Ti₂Al₂BiY₂RbO₁₂ (Cm) by DD-RSH-CAM with spin-orbit coupling → calculated excess of the smallest direct bandgap over the fundamental bandgap at the DD-RSH-CAM level 0.05 eV